Computed values

Formula & Space group & Method & Result \\
\hline
orthorhombic Ga4NP2As & Pmm2 & hybrid DFT (HSE06) & unit cell volume (Z = 1) 146.7 Å³; volume per atom 18.34 Å³ \\
monoclinic Zr6GaAl5 & C2/m & DFT (PBEsol) & unit cell volume (Z = 2) 447.8 Å³ \\
tetragonal TiV2Cr & P4/mmm & WC & volume of the unit cell (Z = 1) 53.56 Å³ \\
orthorhombic HgCl2 & Pnma & DFT (r2SCAN) & volume of the conventional unit cell 337.9 Å³; number of atoms in the cell 12 \\
orthorhombic Ca2In & Pnma & optB88-vdW & volume of the conventional unit cell (Z = 4) 377.6 Å³ \\
monoclinic BaSrCa4P4 & C2/m & hybrid DFT (HSE06) & conventional cell volume 596.1 Å³; number of atoms in the cell 20 \\
CsAgTe & P63/mmc & hybrid DFT (HSE06) & unit cell volume 229.8 Å³; number of atoms in the cell 6 \\
cubic TaOs2Al & Fm-3m & DFT (PBEsol) & volume of the conventional unit cell 234.8 Å³; number of formula units Z 4; volume per atom 14.67 Å³ \\
Ta2GaC MAX phase & P6_3/mmc & DFT (r2SCAN) & volume of the conventional unit cell 113.3 Å³; number of atoms in the cell 8; volume per atom 14.16 Å³ \\
rhombohedral Ca4As2ClI & R-3m & PET-OMat-S (machine-learned potential) & volume of the unit cell (hexagonal axes) 704.1 Å³; number of formula units Z 3 \\
WC-type NbN & - & DFT (r2SCAN) & unit cell volume 21.72 Å³; number of atoms in the cell 2 \\
cubic BaRuIn3 & Pm-3m & AM05 & unit cell volume (Z = 1) 136.2 Å³; volume per atom 27.25 Å³ \\
Hf2CoPt3Si4 & Cm & DFT (PBEsol) & unit-cell volume (Z = 2) 299.4 Å³ \\
tetragonal Zn4O3S & I-42m & DFT (r2SCAN) & conventional cell volume (16 atoms) 215.4 Å³ \\
Al2Hf12Ge26O74(AsO6)(AsO4) & P1 & DFT (r2SCAN) & unit-cell volume 1724 Å³; number of atoms in the cell 126; volume per atom 13.68 Å³ \\
monoclinic La4Cu2Te3 & C2/m & DFT (r2SCAN) & conventional cell volume (Z = 4) 1069 Å³ \\